Formula  Space group  Method  Result
zircon-type LuVO$_{4}$  -  r2SCAN  effective hole mass parallel to the ab plane 5.0 m_0; hole effective mass along [001] 8.0 m_0
Cs$_{3}$InS$_{3}$  C2/m  r2SCAN+rVV10  average volume of cesium atoms by Bader partitioning 39.8 Å³; average volume of indium atoms by Bader partitioning 19.2 Å³; average volume of sulfur atoms by Bader partitioning 38.5 Å³
Cu$_{3}$SnSe$_{3}$S  Cm  r2SCAN  Cu 3d PDOS at E$_{F}$ (states/eV/Cu atom) 0.54; Sn 5s PDOS at E$_{F}$ (states/eV/Sn atom) 0.013; Sn 5p PDOS at E$_{F}$ (states/eV/Sn atom) 0.049; Se 4p PDOS at E$_{F}$ (states/eV/Se atom) 0.54; S 3p PDOS at E$_{F}$ (states/eV/S atom) 0.38
beta-CaCr$_{2}$O$_{4}$  -  r2SCAN+U  elastic stiffness constant C$_{11}$ 338 GPa; elastic stiffness constant C$_{12}$ 92.3 GPa; elastic stiffness constant C$_{13}$ 120 GPa; elastic stiffness constant C$_{22}$ 377 GPa; elastic stiffness constant C$_{23}$ 121 GPa; elastic stiffness constant C$_{33}$ 366 GPa